Calculated properties

Task: estimate the DFT (r2SCAN) result for Sn2CuZr6 (P-62m) (partner: sapphire(0001)).
Answer: interfacial work of adhesion to the α-alumina (0001) surface, computed with r2SCAN 2.79 J/m2 and r2SCAN adhesion-to-cohesion ratio on (0001) sapphire 0.78